{"compound": "rhombohedral BaCd(CO3)2", "space_group": "#148", "method": "DFT-r2SCAN", "density [g/cm^3]": 4.42, "E_hull (compound itself excluded from the hull) [meV/atom]": 31, "cohesive energy [eV/atom]": 5.49}
{"compound": "MnIr3", "space_group": "Pm-3m", "method": "DFT-r2SCAN", "density [g/cm^3]": 18.83, "E_hull (compound itself excluded from the hull) [meV/atom]": 29, "cohesive energy [eV/atom]": 6.37, "density of states at the Fermi energy [per eV per atom]": 0.95}
{"compound": "rhombohedral Cu3InO3", "space_group": "#167", "method": "DFT-r2SCAN", "density [g/cm^3]": 6.43, "E_hull (compound itself excluded from the hull) [meV/atom]": 194, "cohesive energy [eV/atom]": 4.03}
{"compound": "orthorhombic ScB2YN4", "space_group": "#25", "method": "DFT-HSE06", "density [g/cm^3]": 4.267, "average nearest-neighbor distance [Å]": 1.798, "a-axis lattice constant [Å]": 2.980, "length of lattice vector b [Å]": 5.997, "c-axis lattice parameter [Å]": 4.605, "average of the 4 shortest interatomic distances from the B site [Å]": 1.709}
{"compound": "monoclinic MgNi3CoO6", "space_group": "#5", "method": "r2SCAN+U", "density [g/cm^3]": 5.56}
{"compound": "YPt2In", "space_group": "P63/mmc", "method": "DFT-r2SCAN", "density [g/cm^3]": 12.22, "E_hull (compound itself excluded from the hull) [meV/atom]": -26, "cohesive energy [eV/atom]": 5.54, "density of states at the Fermi energy [per eV per atom]": 0.56}
{"compound": "LiMnAsO4", "space_group": "Pnma", "method": "r2SCAN+U", "density [g/cm^3]": 4.10, "E_hull (compound itself excluded from the hull) [meV/atom]": -5}
{"compound": "monoclinic Ge2TeS2", "space_group": "#9", "method": "r2SCAN+rVV10", "density [g/cm^3]": 3.44, "E_hull (compound itself excluded from the hull) [meV/atom]": 159, "cohesive energy [eV/atom]": 3.46}
{"compound": "amorphous AsTe", "method": "a learned potential", "density [g/cm^3]": 5.332, "atomic number density [atoms/nm³]": 31.710, "average coordination number Z": 2.639}
{"compound": "tetragonal Hf2N", "space_group": "#136", "method": "DFT-r2SCAN", "density [g/cm^3]": 13.37, "E_hull (compound itself excluded from the hull) [meV/atom]": 13, "cohesive energy [eV/atom]": 7.19, "density of states at the Fermi energy [per eV per atom]": 0.40}
{"compound": "hexagonal Ti36Si17BiN18", "space_group": "#187", "method": "DFT-r2SCAN", "density [g/cm^3]": 4.95, "E_hull (compound itself excluded from the hull) [meV/atom]": 85, "cohesive energy [eV/atom]": 5.95, "density of states at the Fermi energy [per eV per atom]": 0.37}
{"compound": "hexagonal Sc3MgC2", "space_group": "#194", "method": "DFT-r2SCAN", "density [g/cm^3]": 2.84, "E_hull (compound itself excluded from the hull) [meV/atom]": 24, "cohesive energy [eV/atom]": 5.34, "density of states at the Fermi energy [per eV per atom]": 0.27}